With r2SCAN+rVV10, we obtain for rhombohedral S<sub>6</sub>Sc<sub>3</sub>Y (space group #148) a bulk modulus of 78 GPa. With HSE06, we obtain for monoclinic N<sub>2</sub>ScY (space group #10) a calculated widest gap near the Fermi level of 0.992 eV and a calculated gap between filled and empty levels of 0.992 eV. With r2SCAN, we obtain for monoclinic Cs<sub>2</sub>K<sub>3</sub>NpO<sub>6</sub> (space group #12) a volume of 21.0 Å³ per atom. Calculations on cubic BCo<sub>6</sub>Ti<sub>2</sub> (space group #225) with r2SCAN yield a site moments (Ti) of -0.46 μB, a site moments (Co) of 0.77 μB and a site moments (B) of -0.06 μB. Calculations on AgInGa4Te8 (space group C2) with r2SCAN+SOC (remark: The undoped crystal's own electrons and holes change the coefficient by 10 μV/K or more up to 10¹⁸ per cm³ at 600 K and up to 10¹⁹ at 900 K, and the second set's often at heavier doping and lower temperature too. Those values, of which some even have their sign reversed, hang on the gap, and on giving electrons and holes the same relaxation time. r2SCAN usually makes a gap too narrow. HSE06 gives these bands a gap of 0.75 eV) yield a undoped Seebeck coefficient (300 K) of -380 μV/K, a undoped Seebeck coefficient (600 K) of -244 μV/K and a undoped Seebeck coefficient (900 K) of -189 μV/K. With r2SCAN, we obtain for rhombohedral Ca<sub>2</sub>Mn<sub>2</sub>Ni<sub>15</sub> (space group #166) an energy of the cheapest swap of two unlike atoms of -0.06 eV. Calculations on cubic AgSnZr<sub>6</sub> (space group #200) with HSE06 (remark: doubtful: it includes the strain energy of another functional's geometry) yield an energy of formation of -0.20 eV per atom. With B1WC, we obtain for a Si substitutional on As (site 3 of 3) in monoclinic As<sub>3</sub>S<sub>6</sub>Sc (space group #11) (1/12 substitution) a calculated gap between filled and empty levels of 0.698 eV, a net spin moment of the cell of 1 μB and a largest spin moment on one atom of 0.187 μB. With r2SCAN with HSE06 band edges, we obtain for a F substitutional on O in alpha-tellurium dioxide (space group #92) a transition level above valence band (+1/-1) of 2.83 eV and a transition level below conduction band (+1/-1) of 1.33 eV. Calculations on CsOsC3O3Cl3 (space group P21/c) with r2SCAN yield an energy of formation of -1.16 eV per atom. Calculations on YScFe10 (space group Pmmm) with r2SCAN yield a field gradient Vzz (Y) of 7.33 ×10²¹ V/m², a field gradient's asymmetry (Y) of 0.04, a field gradient Vzz (Sc) of 4.02 ×10²¹ V/m², a field gradient's asymmetry (Sc) of 0.06, a quadrupole coupling size (Sc) of 21.4 MHz and a highest NQR line (Sc) of 4.58 MHz. With r2SCAN+rVV10, we obtain for monoclinic Au<sub>2</sub>Fr<sub>2</sub>S<sub>3</sub> (space group #15) a nearest neighbours (S–S) of 2.14 Å, a nearest neighbours (Au–S) of 2.30 Å and a nearest neighbours (Fr–S) of 3.55 Å.